First-principles data

compound; space group; method; result
monoclinic LaBiInS4Cl; #8; PBEsol; heat of formation -1.2 eV/atom
tetragonal ordered ZrIn0.8Ga0.2; #123; r2SCAN; "zirconium 4d density of states at the Fermi energy per eV per zirconium atom 0.85; indium 5s density of states at the Fermi energy per eV per indium atom 0.026; indium 5p density of states at the Fermi energy per eV per indium atom 0.16; gallium 4s density of states at the Fermi energy per eV per gallium atom 0.035; gallium 4p density of states at the Fermi energy per eV per gallium atom 0.20"